Computed values

When sodium nickel cobalt oxide (NaNi₃CoO₈) [P3̄m1] is calculated with r2SCAN+rVV10, the total magnetic moment is 0.00 μB per formula unit.
We ran PBE0 on orthorhombic CaHfO3 [Pnma] and found that its magnetic moment is 0.00 μB/formula unit.
When Gd₄TiO₄Se₄ [C2/m] is calculated with PBE, the magnetic moment is 0.00 μB/formula unit.
We ran HSE06 on thallium bismuth chromium oxide (TlBiCr₂O₆) [Pmm2] (remark: another spin order may be lower) and found that its total spin moment is 4.0 μB/formula unit.
We ran LDA (VWN) on FeCoNi₂ intermetallic [R3̄m] (remark: another spin order may be lower) and found that its total spin moment per formula unit is 5.18 μB.
We ran r2SCAN on normal spinel Mg₂TiO₄ [Fd3̄m] and found that its magnetic moment is 0.00 μB/formula unit.
When LiSiC₂ [I4₁/amd] is calculated with r2SCAN, the total spin moment is 0.00 μB per formula unit.
When scandium hafnium titanium carbide (Sc₃Hf₂TiC₄) [P3̄m1] is calculated with r2SCAN (remark: the magnetic order is undecided), the net magnetic moment is 0.28 μB per formula unit.
When Li₂ErIn intermetallic [Fm3̄m] is calculated with PBE (remark: another spin order may be lower), the magnetic moment is 2.58 μB per formula unit.
We ran PBE on CaCu2 [Imma] and found that its magnetic moment is 0.00 μB/formula unit.
We ran PBE+U on lithium lanthanum nickel fluoride (LiLaNi₂F₈) [I422] (remark: another spin order may be lower) and found that its net magnetic moment is 4.00 μB/formula unit.
When sodium iron sulfide (Na₆FeS₄) [P6₃mc] is calculated with r2SCAN (remark: other calculations of this phase find no net moment), the magnetic moment per formula unit is 4.00 μB.
When Ge₄Re₃Te₃ [Im3̄m] is calculated with r2SCAN+rVV10, the magnetic moment per formula unit is 0.00 μB.
We ran r2SCAN+rVV10 on KBa₃AgHgBi₂ [Pmm2] and found that its net moment per formula unit is 0.00 μB.
We ran r2SCAN on ScAg₃Hg₂ intermetallic [P4/mmm] (remark: the magnetic order is undecided) and found that its magnetic moment per formula unit is 0.00 μB.
When NbO(PO₄) [C2/m] is calculated with r2SCAN, the total magnetic moment is 0.00 μB per formula unit.
We ran r2SCAN on SrZn(CN₂)₂ [Cmc2₁] and found that its magnetic moment is 0.00 μB/formula unit.
When zirconium niobium vanadium nitride (ZrNbV₂N₄) [P4/mmm] is calculated with SCAN (remark: another spin order may be lower), the total magnetic moment is 4.17 μB per formula unit.
We ran r2SCAN on Hf₅Ge₃B [P6₃/mcm] and found that its total spin moment is 0.00 μB per formula unit.
We ran HSE06+D3 on AgGaSnSe4 [I-4] and found that its net magnetic moment is 0.00 μB/formula unit.
When MnP-type RuAs is calculated with r2SCAN, the net magnetic moment is 0.00 μB/formula unit.
When lanthanum technetium oxide (LaTcO₅) [Cc] is calculated with r2SCAN, the magnetic moment is 0.00 μB per formula unit.
When zirconium vanadium nickel oxide (Zr₆VNiO₂) [Amm2] is calculated with HSE06 (remark: another spin order may be lower), the magnetic moment is 2.23 μB per formula unit.
We ran PBE on NiPd₃ intermetallic [Pm3̄m] and found that its magnetic moment is 1.42 μB/formula unit.